DFT results

With r2SCAN+rVV10+SOC, we obtain for ZnSn$_{2}$SSe$_{2}$ (P3m1, No. 156) a unit cell volume of 362.5 Å³ and a number of atoms in the cell of 12.